First-principles data

Compound, Space group, System, Method, Remark, Result
Nb3S5, P1, holes, HSE06 with spin–orbit coupling, -, Seebeck coefficient at 900 K (doping 1e+18 per cm³) 70 μV/K; Seebeck coefficient at 900 K (doping 1e+19 per cm³) 70 μV/K; Seebeck coefficient at 900 K (doping 1e+20 per cm³) 74 μV/K; Seebeck coefficient at 900 K (doping 1e+21 per cm³) 47 μV/K
Li2ZnSnSe4, Pc, holes, HSE06 with spin–orbit coupling, -, Seebeck coefficient at 900 K (doping 1e+18 per cm³) 678 μV/K; Seebeck coefficient at 900 K (doping 1e+19 per cm³) 481 μV/K; Seebeck coefficient at 900 K (doping 1e+20 per cm³) 287 μV/K; Seebeck coefficient at 900 K (doping 1e+21 per cm³) 112 μV/K
Ca3Si9B36C, R3m, holes, r²SCAN with spin–orbit coupling, -, Seebeck coefficient at 900 K (doping 1e+18 per cm³) 694 μV/K; Seebeck coefficient at 900 K (doping 1e+19 per cm³) 496 μV/K; Seebeck coefficient at 900 K (doping 1e+20 per cm³) 299 μV/K; Seebeck coefficient at 900 K (doping 1e+21 per cm³) 114 μV/K
Ba2Ca2As2O, I4/mmm, holes, r²SCAN with spin–orbit coupling, "The undoped crystal's own electrons and holes change the coefficient by 10 μV/K or more up to 10¹⁸ per cm³ at 900 K, and the second set's often at heavier doping and lower temperature too. Those values hang on the gap, and on giving electrons and holes the same relaxation time. r2SCAN usually makes a gap too narrow. HSE06 gives these bands a gap of 0.97 eV", Seebeck coefficient at 900 K (doping 1e+18 per cm³) 310 μV/K; Seebeck coefficient at 900 K (doping 1e+19 per cm³) 366 μV/K; Seebeck coefficient at 900 K (doping 1e+20 per cm³) 196 μV/K; Seebeck coefficient at 900 K (doping 1e+21 per cm³) 101 μV/K
C16H14CdN6S4, P-1, electrons, r²SCAN with spin–orbit coupling, "The electrons are so heavy that they may hop rather than move in bands, which the calculation assumes", Seebeck coefficient at 900 K (doping 1e+18 per cm³) -722 μV/K; Seebeck coefficient at 900 K (doping 1e+19 per cm³) -524 μV/K; Seebeck coefficient at 900 K (doping 1e+20 per cm³) -324 μV/K; Seebeck coefficient at 900 K (doping 1e+21 per cm³) -109 μV/K
Sr7Sn(BO3)6, R-3, holes, r²SCAN with spin–orbit coupling, "The holes are so heavy that they may hop rather than move in bands, which the calculation assumes", Seebeck coefficient at 900 K (doping 1e+18 per cm³) 873 μV/K; Seebeck coefficient at 900 K (doping 1e+19 per cm³) 675 μV/K; Seebeck coefficient at 900 K (doping 1e+20 per cm³) 476 μV/K; Seebeck coefficient at 900 K (doping 1e+21 per cm³) 278 μV/K
Ba3Te2O9, P63/mmc, holes, HSE06 with spin–orbit coupling, -, Seebeck coefficient at 900 K (doping 1e+18 per cm³) 810 μV/K; Seebeck coefficient at 900 K (doping 1e+19 per cm³) 612 μV/K; Seebeck coefficient at 900 K (doping 1e+20 per cm³) 414 μV/K; Seebeck coefficient at 900 K (doping 1e+21 per cm³) 221 μV/K
molybdenum sulfide selenide, P-3m1, electrons, r²SCAN with spin–orbit coupling, "The undoped crystal's own electrons and holes change the coefficient by 10 μV/K or more up to 10¹⁹ per cm³ at 900 K, and the second set's often at heavier doping and lower temperature too. Those values hang on the gap, and on giving electrons and holes the same relaxation time. r2SCAN usually makes a gap too narrow. HSE06 gives these bands a gap of 1.26 eV", Seebeck coefficient at 900 K (doping 1e+18 per cm³) -335 μV/K; Seebeck coefficient at 900 K (doping 1e+19 per cm³) -545 μV/K; Seebeck coefficient at 900 K (doping 1e+20 per cm³) -366 μV/K; Seebeck coefficient at 900 K (doping 1e+21 per cm³) -179 μV/K
BaZnOSe, Cmcm, holes, HSE06 with spin–orbit coupling, -, Seebeck coefficient at 900 K (doping 1e+18 per cm³) 626 μV/K; Seebeck coefficient at 900 K (doping 1e+19 per cm³) 428 μV/K; Seebeck coefficient at 900 K (doping 1e+20 per cm³) 238 μV/K; Seebeck coefficient at 900 K (doping 1e+21 per cm³) 97 μV/K
Fe(C4H4N8)(SCN)2·2H2O, P-1, electrons, r²SCAN with spin–orbit coupling, "The undoped crystal's own electrons and holes change the coefficient by 10 μV/K or more up to 10¹⁹ per cm³ at 600 K and up to 10²⁰ at 900 K, and the second set's often at heavier doping and lower temperature too. Those values hang on the gap, and on giving electrons and holes the same relaxation time. r2SCAN usually makes a gap too narrow; The electrons are so heavy that they may hop rather than move in bands, which the calculation assumes", Seebeck coefficient at 900 K (doping 1e+19 per cm³) -59 μV/K; Seebeck coefficient at 900 K (doping 1e+20 per cm³) -266 μV/K; Seebeck coefficient at 900 K (doping 1e+21 per cm³) -139 μV/K
CuSc5S8, F-43m, electrons, HSE06 with spin–orbit coupling, -, Seebeck coefficient at 900 K (doping 1e+18 per cm³) -691 μV/K; Seebeck coefficient at 900 K (doping 1e+19 per cm³) -493 μV/K; Seebeck coefficient at 900 K (doping 1e+20 per cm³) -298 μV/K; Seebeck coefficient at 900 K (doping 1e+21 per cm³) -123 μV/K
NaTa3N5, Cmcm, electrons, r²SCAN with spin–orbit coupling, "The undoped crystal's own electrons and holes change the coefficient by 10 μV/K or more up to 10²¹ per cm³ at 300 K, up to 10²¹ at 600 K and up to 10²¹ at 900 K, and the second set's often at heavier doping and lower temperature too. Those values, of which some even have their sign reversed, hang on the overlap, and on giving electrons and holes the same relaxation time. r2SCAN can close a real gap. HSE06 gives these bands no gap", Seebeck coefficient at 900 K (doping 1e+18 per cm³) 9 μV/K; Seebeck coefficient at 900 K (doping 1e+19 per cm³) 9 μV/K; Seebeck coefficient at 900 K (doping 1e+21 per cm³) 16 μV/K
kesterite copper zinc germanium sulfide, I-4, holes, r²SCAN with spin–orbit coupling, "The undoped crystal's own electrons and holes change the coefficient by 10 μV/K or more up to 10¹⁸ per cm³ at 900 K, and the second set's often at heavier doping and lower temperature too. Those values hang on the gap, and on giving electrons and holes the same relaxation time. r2SCAN usually makes a gap too narrow. HSE06 gives these bands a gap of 1.91 eV", Seebeck coefficient at 900 K (doping 1e+18 per cm³) 630 μV/K; Seebeck coefficient at 900 K (doping 1e+19 per cm³) 561 μV/K; Seebeck coefficient at 900 K (doping 1e+20 per cm³) 366 μV/K; Seebeck coefficient at 900 K (doping 1e+21 per cm³) 183 μV/K
La2YSbO7, Imma, electrons, r²SCAN with spin–orbit coupling, -, Seebeck coefficient at 900 K (doping 1e+18 per cm³) -562 μV/K; Seebeck coefficient at 900 K (doping 1e+19 per cm³) -365 μV/K; Seebeck coefficient at 900 K (doping 1e+20 per cm³) -180 μV/K; Seebeck coefficient at 900 K (doping 1e+21 per cm³) -48 μV/K
TiCoRuAl, F-43m, electrons, r²SCAN with spin–orbit coupling, "The undoped crystal's own electrons and holes change the coefficient by 10 μV/K or more up to 10¹⁹ per cm³ at 300 K, up to 10²⁰ at 600 K and up to 10²¹ at 900 K, and the second set's often at heavier doping and lower temperature too. Those values, of which some even have their sign reversed, hang on the gap, and on giving electrons and holes the same relaxation time. HSE06 gives these bands a gap of 0.80 eV", Seebeck coefficient at 900 K (doping 1e+18 per cm³) 12 μV/K; Seebeck coefficient at 900 K (doping 1e+19 per cm³) 4 μV/K; Seebeck coefficient at 900 K (doping 1e+20 per cm³) -75 μV/K; Seebeck coefficient at 900 K (doping 1e+21 per cm³) -164 μV/K
DyCdGa, P-62m, holes, hybrid DFT (HSE06), -, Seebeck coefficient at 900 K (doping 1e+18 per cm³) -22 μV/K; Seebeck coefficient at 900 K (doping 1e+19 per cm³) -22 μV/K; Seebeck coefficient at 900 K (doping 1e+20 per cm³) -19 μV/K; Seebeck coefficient at 900 K (doping 1e+21 per cm³) 31 μV/K
NaPF6, Fm-3m, electrons, HSE06 with spin–orbit coupling, -, Seebeck coefficient at 900 K (doping 1e+18 per cm³) -578 μV/K; Seebeck coefficient at 900 K (doping 1e+19 per cm³) -381 μV/K; Seebeck coefficient at 900 K (doping 1e+20 per cm³) -193 μV/K
Li8CeO6, R-3, electrons, HSE06 with spin–orbit coupling, "The electrons are so heavy that they may hop rather than move in bands, which the calculation assumes", Seebeck coefficient at 900 K (doping 1e+18 per cm³) -924 μV/K; Seebeck coefficient at 900 K (doping 1e+19 per cm³) -726 μV/K; Seebeck coefficient at 900 K (doping 1e+20 per cm³) -527 μV/K; Seebeck coefficient at 900 K (doping 1e+21 per cm³) -331 μV/K
SrY2F8, C2/m, electrons, r²SCAN with spin–orbit coupling, -, Seebeck coefficient at 900 K (doping 1e+18 per cm³) -661 μV/K; Seebeck coefficient at 900 K (doping 1e+19 per cm³) -463 μV/K; Seebeck coefficient at 900 K (doping 1e+20 per cm³) -270 μV/K; Seebeck coefficient at 900 K (doping 1e+21 per cm³) -112 μV/K
Ruddlesden-Popper Sr2SnO4, I4/mmm, holes, HSE06 with spin–orbit coupling, -, Seebeck coefficient at 900 K (doping 1e+18 per cm³) 780 μV/K; Seebeck coefficient at 900 K (doping 1e+19 per cm³) 582 μV/K; Seebeck coefficient at 900 K (doping 1e+20 per cm³) 384 μV/K; Seebeck coefficient at 900 K (doping 1e+21 per cm³) 195 μV/K
Ba2MgP2, Ibam, holes, r²SCAN with spin–orbit coupling, "The undoped crystal's own electrons and holes change the coefficient by 10 μV/K or more up to 10¹⁸ per cm³ at 900 K, and the second set's often at heavier doping and lower temperature too. Those values hang on the gap, and on giving electrons and holes the same relaxation time. r2SCAN usually makes a gap too narrow. HSE06 gives these bands a gap of 1.27 eV", Seebeck coefficient at 900 K (doping 1e+18 per cm³) 568 μV/K; Seebeck coefficient at 900 K (doping 1e+19 per cm³) 484 μV/K; Seebeck coefficient at 900 K (doping 1e+20 per cm³) 298 μV/K; Seebeck coefficient at 900 K (doping 1e+21 per cm³) 141 μV/K
BaV2O6, C2/m, holes, r²SCAN with spin–orbit coupling, "The holes are so heavy that they may hop rather than move in bands, which the calculation assumes", Seebeck coefficient at 900 K (doping 1e+18 per cm³) 895 μV/K; Seebeck coefficient at 900 K (doping 1e+19 per cm³) 697 μV/K; Seebeck coefficient at 900 K (doping 1e+20 per cm³) 499 μV/K; Seebeck coefficient at 900 K (doping 1e+21 per cm³) 300 μV/K
CaGe(BO3)2, R-3, electrons, r²SCAN with spin–orbit coupling, -, Seebeck coefficient at 900 K (doping 1e+18 per cm³) -704 μV/K; Seebeck coefficient at 900 K (doping 1e+19 per cm³) -506 μV/K; Seebeck coefficient at 900 K (doping 1e+20 per cm³) -309 μV/K; Seebeck coefficient at 900 K (doping 1e+21 per cm³) -121 μV/K
Bi3AsS6, P21/m, holes, HSE06 with spin–orbit coupling, -, Seebeck coefficient at 900 K (doping 1e+19 per cm³) 504 μV/K; Seebeck coefficient at 900 K (doping 1e+20 per cm³) 327 μV/K; Seebeck coefficient at 900 K (doping 1e+21 per cm³) 136 μV/K
monoclinic Y2MoO6, -, holes, HSE06 with spin–orbit coupling, -, Seebeck coefficient at 900 K (doping 1e+18 per cm³) 705 μV/K; Seebeck coefficient at 900 K (doping 1e+19 per cm³) 506 μV/K; Seebeck coefficient at 900 K (doping 1e+20 per cm³) 307 μV/K; Seebeck coefficient at 900 K (doping 1e+21 per cm³) 100 μV/K
C6H4Ag2N4, P21/c, electrons, r²SCAN with spin–orbit coupling, -, Seebeck coefficient at 900 K (doping 1e+18 per cm³) -700 μV/K; Seebeck coefficient at 900 K (doping 1e+19 per cm³) -502 μV/K; Seebeck coefficient at 900 K (doping 1e+20 per cm³) -304 μV/K; Seebeck coefficient at 900 K (doping 1e+21 per cm³) -118 μV/K
calcium pyrosulfate, P-1, holes, HSE06 with spin–orbit coupling, "The holes are so heavy that they may hop rather than move in bands, which the calculation assumes", Seebeck coefficient at 900 K (doping 1e+18 per cm³) 851 μV/K; Seebeck coefficient at 900 K (doping 1e+19 per cm³) 652 μV/K; Seebeck coefficient at 900 K (doping 1e+20 per cm³) 454 μV/K; Seebeck coefficient at 900 K (doping 1e+21 per cm³) 257 μV/K
AgInF4, P21/c, holes, r²SCAN with spin–orbit coupling, "The undoped crystal's own electrons and holes change the coefficient by 10 μV/K or more up to 10¹⁸ per cm³ at 900 K, and the second set's often at heavier doping and lower temperature too. Those values hang on the gap, and on giving electrons and holes the same relaxation time. r2SCAN usually makes a gap too narrow. HSE06 gives these bands a gap of 2.61 eV; The holes are so heavy that they may hop rather than move in bands, which the calculation assumes", Seebeck coefficient at 900 K (doping 1e+18 per cm³) 267 μV/K; Seebeck coefficient at 900 K (doping 1e+19 per cm³) 594 μV/K; Seebeck coefficient at 900 K (doping 1e+20 per cm³) 404 μV/K; Seebeck coefficient at 900 K (doping 1e+21 per cm³) 204 μV/K
YScO2Se, P21/m, holes, r²SCAN with spin–orbit coupling, -, Seebeck coefficient at 900 K (doping 1e+18 per cm³) 691 μV/K; Seebeck coefficient at 900 K (doping 1e+19 per cm³) 493 μV/K; Seebeck coefficient at 900 K (doping 1e+20 per cm³) 296 μV/K; Seebeck coefficient at 900 K (doping 1e+21 per cm³) 113 μV/K
Al2S3, R-3c, holes, HSE06 with spin–orbit coupling, -, Seebeck coefficient at 900 K (doping 1e+18 per cm³) 759 μV/K; Seebeck coefficient at 900 K (doping 1e+19 per cm³) 561 μV/K; Seebeck coefficient at 900 K (doping 1e+20 per cm³) 364 μV/K; Seebeck coefficient at 900 K (doping 1e+21 per cm³) 181 μV/K
sodium yttrium sulfide, R-3m, electrons, HSE06 with spin–orbit coupling, -, Seebeck coefficient at 900 K (doping 1e+18 per cm³) -680 μV/K; Seebeck coefficient at 900 K (doping 1e+19 per cm³) -482 μV/K; Seebeck coefficient at 900 K (doping 1e+20 per cm³) -287 μV/K; Seebeck coefficient at 900 K (doping 1e+21 per cm³) -118 μV/K
Ba3Al4O9, P-1, holes, HSE06 with spin–orbit coupling, "The holes are so heavy that they may hop rather than move in bands, which the calculation assumes", Seebeck coefficient at 900 K (doping 1e+18 per cm³) 812 μV/K; Seebeck coefficient at 900 K (doping 1e+19 per cm³) 614 μV/K; Seebeck coefficient at 900 K (doping 1e+20 per cm³) 416 μV/K; Seebeck coefficient at 900 K (doping 1e+21 per cm³) 220 μV/K